Task: estimate the r2SCAN result for UCoGa5 in P4/mmm.
Answer: E_f -0.38 eV atom⁻¹

Task: estimate the r2SCAN with spin–orbit coupling result for AgBSe2 in C2/m.
Answer: VB spin splitting 0.00 meV, linear spin-splitting coefficient for holes 0.00 eV Å, conduction-band spin splitting Δc 0.00 meV and spin-splitting parameter α of the conduction band 0.00 eV Å

Q: What does r2SCAN give for Al2BNP2 in Cm (on the lattice of Ga2BNP2)?
A: The lowest optical phonon frequency at Γ (imaginary shown as negative) is 193.4 cm^-1.

Q: What does r2SCAN give for Ti6AuBi2 in P-62m?
A: The E_f is -0.21 eV atom⁻¹.

Q: What does r2SCAN give for Mg4Ir in I4/m?
A: The absorptive part ε2 of the interband dielectric function averaged from 800 to 2500 nm is 30.

Q: What does r2SCAN+rVV10 give for orthorhombic K5AuO2I2 in No. 55?
A: The magnitude of e²qQ/h at the I site is 42.9 MHz and the max. NQR freq. (I) is 12.8 MHz.

Q: What does HSEsol+SOC give for a (100)-oriented surface of triclinic CsTiSeS2 in No. 2 (5.4 Å thin film)?
A: The calculated Eg is 2.17 eV.

Task: estimate the r2SCAN result for tetragonal ScTiSb in No. 139.
Answer: ρ × λ (worst axis) 36.7 ×10⁻¹⁶ Ω m²

Task: estimate the G₀W₀@r2SCAN (with r2SCAN's spin-orbit coupling added) result for tetragonal InAlP2 in No. 122.
Answer: calculated minimum direct band gap (G0W0+SOC) 2.55 eV and calculated G₀W₀+SOC gap difference Eg(direct) − Eg(fundamental) 0.00 eV

Q: What does r2SCAN give for trigonal BaGeV2O8 in No. 147 (temp. 300 K)?
A: The median heat-carrier MFP is 4.4 nm, the thermal-conductivity-weighted median phonon group velocity is 2.4 km s⁻¹ and the median relaxation time τ of the heat carriers is 2.7 ps.

Q: What does r2SCAN give for CrPd5Sb in P4/mmm?
A: The ρ × λ (worst axis) is 17.0 ×10⁻¹⁶ Ω m².

Task: estimate the r2SCAN result for orthorhombic PtGeS in No. 29.
Answer: stiffness coefficient c11 301 GPa, stiffness coefficient c12 72.6 GPa, stiffness coefficient c13 71.2 GPa, stiffness coefficient c22 300 GPa, stiffness coefficient c23 66.9 GPa and stiffness coefficient c33 307 GPa

Task: estimate the PBEsol+DMFT at 600 K with a fixed double counting, paramagnetic result for orthorhombic YCoGa in No. 62 (double counting: fixed, bands: pbesol, kelvin: 600).
Answer: DMFT gap in the paramagnetic phase 0.0 eV, mass renormalisation factor within DMFT 1.32, DMFT electronic specific heat coefficient per formula unit 8.2 mJ/(mol K²), largest dynamically screened local magnetic moment along a single axis in the paramagnetic phase (DMFT) 0.27 Bohr magnetons and largest equal-time local moment along one axis in DMFT 1.47 Bohr magnetons

Q: What does r2SCAN give for orthorhombic BaYCuSi3 in No. 69?
A: The average QTAIM charge of Ba is 1.16 e, the average QTAIM charge of Y is 1.67 e, the average QTAIM charge of Cu is -0.47 e and the average QTAIM charge of Si is -0.78 e.

Task: estimate the r2SCAN result for a (110)-oriented surface of cubic PtPS in No. 198 (8.2 Å thin film).
Answer: work function 5.31 eV

Q: What does r2SCAN give for hexagonal SrCaNi4Si2 in No. 187?
A: The stiffness coefficient c11 is 208 GPa, the stiffness coefficient c12 is 80.6 GPa, the stiffness coefficient c13 is 31.3 GPa, the stiffness coefficient c33 is 128 GPa and the stiffness coefficient c44 is 19.5 GPa.

Task: estimate the r2SCAN result for manganese dissolved at low concentration in hexagonal Co2Al5 in No. 194 (remark: it replaces Co).
Answer: solution enthalpy at the solid solubility limit 0.32 eV, volume change 3.8 Å³ per solute atom and solute magnetic moment 2.3 Bohr magnetons

Task: estimate the r2SCAN result for Ba2CaIn2O6 in I4/mmm.
Answer: energy above the hull (EAH) 35 meV/atom, cohesive energy (E_coh) 4.99 eV atom⁻¹ and density ρ 6.05 g/cc

Q: What does r2SCAN give for triclinic CuSnF6 in No. 2?
A: The F_vib including zero-point energy at 50 K is 52 meV/atom, the F_vib including zero-point energy at 100 K is 49 meV/atom, the F_vib including zero-point energy at 200 K is 37 meV/atom, the F_vib including zero-point energy at 298 K is 15 meV/atom, the F_vib including zero-point energy at 600 K is -90 meV/atom and the F_vib including zero-point energy at 1000 K is -287 meV/atom.

Q: What does r2SCAN+U give for trigonal MgZnNiF6 in No. 163 (temp. 600 K)?
A: The lattice component of thermal conductivity (κl) is 3.4 W m-1 K-1, the lattice thermal conductivity without isotope scattering is 3.4 W m-1 K-1, the lattice thermal conductivity of a polycrystal with 100 nm grains is 2.8 W m-1 K-1, the lattice component of thermal diffusivity is 0.93 mm²/s, the constant-volume heat capacity is 3.62 MJ/(m³ K) and the mode-heat-capacity-weighted average anharmonic linewidth as a percentage of frequency is 4.7.

Q: What does r2SCAN+rVV10 give for a-Si20.6Zn14.8B3.5O61.2 (remark: a learned potential made the glass)?
A: The constant-volume specific heat (harmonic approximation, 500 K) is 0.793 J/g·K and the constant-volume specific heat (harmonic approximation, 600 K) is 0.837 J/g·K.

Q: What does phonons at Γ and the response to a field (r2SCAN+rVV10) give for rhombohedral Sb2TeS2 in No. 160 (temperature: 900, bands: hse06, carriers: holes, doping: 19)?
A: The static relative permittivity supplied to AMSET is 217.4 and the effective phonon energy for polar optical scattering is 25 meV.

Q: What does r2SCAN+rVV10 give for tetragonal Sn(100) on top of hexagonal YGa2(10-11)?
A: The work of separation W_sep is 1.38 J m⁻², the shortest nearest-neighbor distance across the interface is 2.73 angstrom and the contact potential Vc is -0.12 eV.

Q: What does r2SCAN give for tetragonal americium disilicide in No. 141?
A: The imaginary part of the interband dielectric function at 0.5 eV is 64, the imaginary part of the interband dielectric function at 0.75 eV is 52, the imaginary part of the interband dielectric function at 1 eV is 36, the imaginary part of the interband dielectric function at 1.25 eV is 31, the imaginary part of the interband dielectric function at 1.5 eV is 30 and the imaginary part of the interband dielectric function at 2 eV is 22.

Task: estimate the r2SCAN result for monoclinic Y2AmF8 in No. 12.
Answer: energy above the hull (EAH) 13 meV/atom, cohesive energy (E_coh) 5.88 eV atom⁻¹, density ρ 6.44 g/cc and E_form (SOC) -4.254 eV atom⁻¹

Task: estimate the r2SCAN result for tetragonal La2ThRe2N6 in No. 139.
Answer: La 5d electron count per atom (filled states) 1.4, occupied La 5d band centre relative to EF -3.36 eV, La 4f electron count per atom (filled states) 0.2, occupied La 4f band centre relative to EF -2.27 eV, Th 6d electron count per atom (filled states) 1.8 and occupied Th 6d band centre relative to EF -4.44 eV

Task: estimate the HSE06 with spin–orbit coupling result for holes in CsLi2(OH)3 in P21/m (remark: The holes are so heavy that they may hop rather than move in bands, which the calculation assumes).
Answer: S (600 K, doping 1e+18 cm⁻³) 846 uV/K, S (600 K, doping 1e+19 cm⁻³) 647 uV/K, S (600 K, doping 1e+20 cm⁻³) 449 uV/K and S (600 K, doping 1e+21 cm⁻³) 254 uV/K

Task: estimate the HSE06 result for RuC2 in Pmmn (remark: doubtful: it includes the strain energy of another functional's geometry).
Answer: E_f 0.53 eV atom⁻¹

Task: estimate the r2SCAN result for rhombohedral Ta2Cr3Al in No. 166.
Answer: density of states at the Fermi level with spin-orbit coupling 0.57 per eV per atom and cohesive energy per atom with spin-orbit coupling (SOC) 4.93 eV atom⁻¹

Q: What does r2SCAN give for MnAsTe in P21/c?
A: The Js is 0.65 T and the spin polarization ratio at the Fermi level is 100 %.

Q: What does r2SCAN give for tetragonal Co4In in No. 87?
A: The imaginary part of the interband dielectric function at 0.5 eV is 35, the imaginary part of the interband dielectric function at 0.75 eV is 30, the imaginary part of the interband dielectric function at 1 eV is 26, the imaginary part of the interband dielectric function at 1.25 eV is 24, the imaginary part of the interband dielectric function at 1.5 eV is 20 and the imaginary part of the interband dielectric function at 2 eV is 17.

Q: What does r2SCAN give for tetragonal Fe2NiGaN in No. 123?
A: The imaginary part of the interband dielectric function at 0.5 eV is 23, the imaginary part of the interband dielectric function at 0.75 eV is 21, the imaginary part of the interband dielectric function at 1 eV is 24, the imaginary part of the interband dielectric function at 1.25 eV is 22, the imaginary part of the interband dielectric function at 1.5 eV is 22 and the imaginary part of the interband dielectric function at 2 eV is 22.